Compound  Space group  Theory  Electron effective mass [m₀]
LaBiO2Se  P21/m  LDA (VWN)  0.84